Calculated properties

formula, symmetry, case, theory, remark, result
K2Mg2PoO6, C2/m, -, DFT (r2SCAN), -, effective hole mass parallel to b 3.5 m0; hole effective mass m_h* at 7° from [100] 4.8 m0; m_h* (7° from c*) 9.8 m0
CoNi3Si4 (100), No. 6, "terminated by a half layer of Si, with 2 Ni beneath and, on the other side, terminated by a half layer of Si, with Si and CoNi beneath", DFT (r2SCAN), -, average surface energy 2.50 J/m²; mean surface stress (f_xx + f_yy)/2 (tension positive) 2.3 N/m
ordered GaP0.75As0.25, No. 156, -, N12-SX, -, calculated direct band gap 1.951 eV
YSb/3C-SiC(001) contact, -, -, r2SCAN with HSE06 band edges, this method failed its lab check, φ_Bn 0.63 eV; φ_Bp 1.59 eV
SrCu2Ga2Al, No. 63, -, DFT (r2SCAN), -, modulus of the copper nuclear quadrupole coupling e²Qq/h 9.96 MHz; highest pure quadrupole resonance frequency of copper 5.31 MHz; principal EFG component V_zz at the Ga site -6.77 ×10²¹ V/m²; EFG asymmetry parameter η at the Ga site 0.58; modulus of the gallium nuclear quadrupole coupling e²Qq/h 28.0 MHz; highest pure quadrupole resonance frequency of gallium 14.8 MHz
La4Bi3Te, No. 13, "ε_biax = +1% in the (100) plane, all other strains zero", DFT (r2SCAN), -, electronic density of states near the Fermi level (within about 0.4 eV) 0.364 states/eV per atom; E_strain 2.626 meV per atom; ⟨σ_∥⟩ (tension positive) 1.130 GPa
Rb2Hg3Te4, Pbcn, -, r2SCAN+rVV10 shifted to the HSE06 gap, -, refractive index n_a at 589 nm 3.24; n_b(589 nm) 3.65; refractive index along the c axis at 589 nm 3.47
BaIrGa, No. 129, -, r2SCAN+rVV10, -, onset of interband transitions 0.39 eV; −ε′/ε″ (633 nm) 0.02; opaque-surface solar absorptance α_sol 49 %; visible transmittance T_vis at a film thickness of 10 nm 32 %; width of the hyperbolic frequency range 0.00 eV; average interband dielectric loss factor ε″ over the 800–2500 nm band 26
WPd4, No. 87, -, DFT (r2SCAN), -, single-crystal elastic constant C11 317 GPa; single-crystal elastic constant C12 165 GPa; single-crystal elastic constant C13 202 GPa; single-crystal elastic constant C33 310 GPa; single-crystal elastic constant C44 123 GPa; single-crystal elastic constant C66 92.8 GPa
β-Ga2O3, -, beryllium at the gallium position next to fluorine at the oxygen position, hybrid DFT (HSE06), -, total magnetic moment in charge state +1 1 Bohr magnetons; total magnetic moment in charge state 0 0 Bohr magnetons
BaAg2ZrS4, I222, holes, HSE06 + spin-orbit coupling, -, thermopower S with 1e+18 carriers/cm³ at 600 K 469 μV K⁻¹; thermopower S with 1e+19 carriers/cm³ at 600 K 275 μV K⁻¹; thermopower S with 1e+20 carriers/cm³ at 600 K 108 μV K⁻¹
Am4OBr6, No. 186, temperature: 300 K, r2SCAN+rVV10, -, median mean free path of heat-carrying phonons 24 nm; median group velocity of heat-carrying phonons 1.2 km s⁻¹; median relaxation time τ of the heat carriers 15 ps
ScAuAl, No. 189, -, DFT (r2SCAN), -, volume 18.4 Å³ per atom
NaLi2Ba3H9, No. 164, -, DFT (r2SCAN), -, ΔE(VB1–VB2) 1.04 eV
RbMnSe2, No. 119, -, AM05, -, volume 27.6 Å³ per atom
Ta8Nb, No. 139, -, DFT (r2SCAN), -, single-crystal elastic constant C11 274 GPa; single-crystal elastic constant C12 164 GPa; single-crystal elastic constant C13 164 GPa; single-crystal elastic constant C33 272 GPa; single-crystal elastic constant C44 68.0 GPa; single-crystal elastic constant C66 69.1 GPa
BaMg2Sb2, No. 164, nickel at the magnesium position, r2SCAN+rVV10 with HSE06 band edges, -, ZPL position for hole capture by a center of charge -1 0.81 eV; relaxation energy for hole capture in charge state -1 0.15 eV; luminescence band maximum for radiative capture of a hole by the defect with charge -1 0.67 eV; photoluminescence linewidth at 300 K for recombination of a valence-band hole with the defect in charge state -1 0.20 eV
F-43m BN(110) on I4/mmm Bi2O2Se(112), -, -, r2SCAN+rVV10, -, interface separation energy 0.386 J/m²; smallest cross-interface atomic separation 2.31 Å; dipole-induced potential shift at the interface 0.732 eV
YSbTe, No. 129, -, hybrid DFT (HSE06), -, calculated band gap including spin-orbit coupling 0.00 eV
ZrFeAs, Pnma, -, DFT (r2SCAN), -, volume 16.0 Å³ per atom
Ba3SrTa2O9, No. 164, "hydrogen at the oxygen position (6-fold site), sublattice concentration 1/27", DFT-PBEsol, -, substitution energy 5.15 eV
CsMgUSe3, No. 11, -, r2SCAN+rVV10, -, energy above the convex hull 53 meV per atom; atomization energy per atom 4.32 eV/atom; density ρ 5.16 g cm⁻³; formation energy with SOC -1.512 eV/atom
Na3LiP2O7, C2221, -, r2SCAN shifted to the HSE06 gap, -, long-wavelength index of refraction 1.53; ion-clamped dielectric constant 2.34; 589 nm refractive index 1.54; static electronic birefringence 0.009; birefringence Δn at 589 nm 0.009; V_d 81
Ni4Pt3, No. 71, -, DFT (r2SCAN), -, d ln M/d ln V 0.94; bulk modulus under hydrostatic loading 229 GPa